DFT results

r2SCAN+DMFT at 600 K with no U on the anions, paramagnetic, from the conductivity under 0.5 eV run on Ca₂CuNiN₂ (space group P4₂/mnm), double counting: following, bands: r2scan, kelvin: 600, wavelength: 5000 finished: plasma energy of the conductivity under 0.5 eV by DMFT = 2.87 eV